{"formula": "Y2MgCo2", "sg": "P4/mbm", "xc": "r2SCAN", "absorption of a small sphere in water (400 to 700 nm) [μm²/μm³]": 16, "absorption of a small sphere in water (700 to 1350 nm) [μm²/μm³]": 4.7}
{"formula": "Ta2VMn3", "sg": "P4/mmm", "xc": "r2SCAN", "absorption of a small sphere in water (400 to 700 nm) [μm²/μm³]": 7.0, "absorption of a small sphere in water (700 to 1350 nm) [μm²/μm³]": 2.0}
{"formula": "Ca2Ni6AlSi", "sg": "R-3", "xc": "r2SCAN", "absorption of a small sphere in water (400 to 700 nm) [μm²/μm³]": 20, "absorption of a small sphere in water (700 to 1350 nm) [μm²/μm³]": 5.2}
{"formula": "Y6CTe3S2", "sg": "C2/m", "xc": "r2SCAN", "absorption of a small sphere in water (400 to 700 nm) [μm²/μm³]": 16, "absorption of a small sphere in water (700 to 1350 nm) [μm²/μm³]": 13}
{"formula": "Cu1 Ga1 Ti2", "sg": "P4/mmm", "xc": "r2SCAN", "absorption of a small sphere in water (400 to 700 nm) [μm²/μm³]": 15, "absorption of a small sphere in water (700 to 1350 nm) [μm²/μm³]": 5.5}
{"formula": "Ga2 Mg1 Rh1 Sc4", "sg": "R-3m", "xc": "r2SCAN", "absorption of a small sphere in water (400 to 700 nm) [μm²/μm³]": 17, "absorption of a small sphere in water (700 to 1350 nm) [μm²/μm³]": 6.0}
{"formula": "Ba5AuIn4", "sg": "P4/mmm", "xc": "r2SCAN", "absorption of a small sphere in water (400 to 700 nm) [μm²/μm³]": 36, "absorption of a small sphere in water (700 to 1350 nm) [μm²/μm³]": 7.2}
{"formula": "In1 Nb3 V8", "sg": "P3m1", "xc": "r2SCAN", "absorption of a small sphere in water (400 to 700 nm) [μm²/μm³]": 10, "absorption of a small sphere in water (700 to 1350 nm) [μm²/μm³]": 3.7}